Calculated properties

r²SCAN with HSE06 band edges predicts that cadmium-site indium (In_Cd) in ordered Cd0.8Zn0.2S (R3m) (at (0, 0, 0.4), Wyckoff 3a) has a (+/0) CTL above the VBM of 2.17 eV and a (+/0) CTL below the CBM of 0.03 eV.
r²SCAN+rVV10 predicts that Ga2GeTe (I-42d) has a volume of 26.1 Å3/atom.